{"formula": "Nd2W2O7(TeO3)2", "sg": "P-1, #2", "xc": "r2SCAN", "hole mass m_h at 25 degrees from [101] [m_0]": 3.5, "hole mass m_h at 13 degrees from [11−1] [m_0]": 5.2, "m_h* (21° from b) [m_0]": 6.3}
{"formula": "CaGa2I8", "sg": "C2/m", "xc": "r²SCAN+rVV10", "hole effective mass at 18° from the normal to the bc plane [m_0]": 1.6, "hole eff. mass (18° from c) [m_0]": 3.3, "hole effective mass along b [m_0]": 4.2}
{"formula": "MnGa2Se3S", "sg": "P1, #1", "xc": "r2SCAN", "hole mass m_h at 14 degrees from [011] [m_0]": 0.76, "hole effective mass at 25° from the normal to the bc plane [m_0]": 2.2, "hole mass m_h at 8 degrees from [1−11] [m_0]": 9.9}
{"formula": "Na2S2O3", "sg": "P21/c, #14", "xc": "r2SCAN", "effective mass of holes at 15° to the a-axis [m_0]": 7.3, "valence-band hole effective mass at an angle of 15° to the reciprocal axis c* [m_0]": 38}
{"formula": "C12H8Br2CoN4", "sg": "Pnnm", "xc": "r²SCAN+rVV10", "hole effective mass along the c axis [m_0]": 1.9, "hole effective mass along [100] [m_0]": 19}
{"formula": "Fr2Mn3S4", "sg": "Ibam, #72", "xc": "r²SCAN+rVV10", "hole effective mass along [100] [m_0]": 2.2, "hole effective mass along b [m_0]": 12, "hole effective mass along the c axis [m_0]": 30}
{"formula": "C4H12N6NiS2", "sg": "P21/c, #14", "xc": "r²SCAN+rVV10", "hole effective mass along b [m_0]": 5.1}
{"formula": "BaAu2SiS4", "sg": "I222, #23", "xc": "r²SCAN+rVV10", "hole effective mass along b [m_0]": 0.30, "hole effective mass along the c axis [m_0]": 0.43, "hole effective mass along [100] [m_0]": 1.5}
{"formula": "MnF3", "sg": "P-1, #2", "xc": "r²SCAN+U", "hole eff. mass (2° from c) [m_0]": 0.80, "hole mass m_h at 4 degrees from [1−10] [m_0]": 1.8, "hole mass m_h at 2 degrees from [110] [m_0]": 3.1}
{"formula": "K3TmY2S6", "sg": "C2/m, #12", "xc": "r²SCAN+rVV10", "hole effective mass along b [m_0]": 0.64, "hole effective mass along [100] [m_0]": 0.64, "hole effective mass perpendicular to the ab plane [m_0]": 3.8}
{"formula": "ZnBeTe2", "sg": "Pmn21, #31", "xc": "r²SCAN+rVV10", "hole effective mass along [100] [m_0]": 0.21, "hole effective mass along the c axis [m_0]": 1.1, "hole effective mass along b [m_0]": 1.3}
{"formula": "CsTeF5", "sg": "Pnma, #62", "xc": "r2SCAN", "hole effective mass along b [m_0]": 7.8, "hole effective mass along [100] [m_0]": 29, "hole effective mass along the c axis [m_0]": 42}
{"formula": "BaSiS3", "sg": "C2/c, #15", "xc": "r²SCAN+rVV10", "valence-band hole effective mass at an angle of 8° to the reciprocal axis c* [m_0]": 1.0, "hole effective mass along b [m_0]": 2.5, "effective mass of holes at 8° to the a-axis [m_0]": 2.9}
{"formula": "TlUVO6", "sg": "C2, #5", "xc": "r2SCAN", "valence-band hole effective mass at an angle of 20° to the reciprocal axis c* [m_0]": 2.0, "hole effective mass along b [m_0]": 3.4, "effective mass of holes at 20° to the a-axis [m_0]": 5.5}
{"formula": "Fr2Cu3ZrF12", "sg": "R-3m, #166", "xc": "r2SCAN", "m_h (∥ ab) [m_0]": 14, "hole effective mass along the c axis [m_0]": 9.3}
{"formula": "C16H24N6O10", "sg": "P-1, #2", "xc": "r²SCAN+rVV10", "effective mass of holes at 2° to the a-axis [m_0]": 3.0, "m_h* (3° from b) [m_0]": 17}